A (010) slab of orthorhombic Sc₇Ir₂S₂ (scandium iridium sulfide) in Imm2, No. 44 was studied in r2SCAN+rVV10, where its surface energy γ equals 1.22 J/m². Within r2SCAN, zirconia with an antimony metal gate (remark: a learned potential made the glass; this method failed a lab check: effective work function on HfO₂) is found to have an effective work function of 4.574 eV. tetragonal SrTiO₃ (strontium titanium oxide) in P4mm, No. 99 (with the lattice vectors of BaTiO₃) was studied in LDA, where its theoretical E_g (direct) equals 2.413 eV. Experiment gives unstrained SrTiO3 (cubic perovskite) a smallest direct gap of 3.75 eV (298 K, Gamma-Gamma). tetragonal Mg-Ni-Pt-Zn compound MgNiPt₄Zn₄ in P4/m, No. 83 was studied in r2SCAN, where its D_calc equals 13.41 g/cm³, its energy relative to competing phases equals 10 meV atom⁻¹, its cohesive energy per atom equals 4.11 eV per atom and its N(E_F) equals 0.23 per eV per atom. orthorhombic AlSiCN in Pca2₁, No. 29 (wavelength: 405, thickness: 400, diameter: 20, bias: 0.8, gap: HSE06, bands: semilocal) was studied in a photodiode's simulation (drift-diffusion, with HSE06's gap and AMSET on r2SCAN's bands), where its photodiode quantum efficiency (QE) at 405 nm equals 0.00 % and its η × f_3dB equals 0.00 GHz. trigonal CoTaTe₂ (cobalt tantalum telluride) in P3m1, No. 156 was studied in r2SCAN+rVV10, where its energy cost of exfoliation per unit area (ΔE_exf) equals 25.5 meV Å⁻², its exfoliation energy E_exf equals 87 meV atom⁻¹, its vacuum level shift ΔE_vac across the layer equals 0.59 eV, its layer thickness between outermost atomic planes equals 3.69 Å and its relaxation strain of the exfoliated layer equals 0.0 %. orthorhombic lanthanum ferrite (100)/cubic indium arsenide (110) was studied in r2SCAN+rVV10 with HSE06 band edges, where its valence band lineup (film measured from the substrate) equals -2.02 eV and its conduction band lineup (film measured from the substrate) equals 1.35 eV. Within r2SCAN+D3(BJ), C12H8N2Se4 in P-1 is found to have a formation enthalpy of 0.13 eV per atom. Within r2SCAN and r2SCAN+rVV10, Ba3GeS5 in Pnma is found to have a highest polar LO phonon frequency of 446 1/cm. AuCu3-type MgPd₃ was studied in r2SCAN, where its phonon cutoff frequency equals 258 1/cm, its centroid of the phonon DOS equals 157 1/cm, its Debye temperature θ_D from the average phonon frequency equals 301 K, its maximum phonon gap equals 21 1/cm, its phonon zero-point energy E_ZP equals 29.1 meV atom⁻¹ and its c_V(298 K) equals 0.275 J/g·K. hexagonal Y-Mg-Pd-Ga compound Y₃Mg₃Pd₂Ga in P6̄2m, No. 189 was studied in r2SCAN, where its bandwidth of hyperbolic dispersion equals 0.00 eV and its average imaginary part of the interband relative permittivity (800–2500 nm) equals 36. Within r2SCAN+U and HSE06, monoclinic Ca₅MnO₆ (calcium manganese oxide) in C2/m, No. 12 is found to have a centre of the most intense infrared absorption band of 265 1/cm, an integrated molar absorption coefficient of the strongest IR band of 1698 km/mol, an infrared intensity sum of 8327 km/mol and a highest polar LO phonon frequency of 580 1/cm.